Calculated properties

yttrium platinum phosphide Y2Pt6P (space group R-3m, No. 166) / PBEsol / volume of the conventional unit cell (hexagonal axes, 27 atoms) 460.7 Å³
Ca2H3Cl (space group P-3m1, No. 164) / r2SCAN / unit cell volume (6 atoms) 83.82 Å³ / volume per atom 13.97 Å³
Fr2NbSeCl5 (space group I4mm) / r2SCAN / conventional cell volume (Z = 2) 604.9 Å³ / volume per atom 33.61 Å³
InAgSSe (space group R-3m, No. 166) / MACE-MPA-0 (machine-learned potential) / volume of the unit cell (hexagonal axes) 591.6 Å³ / number of atoms in the cell 24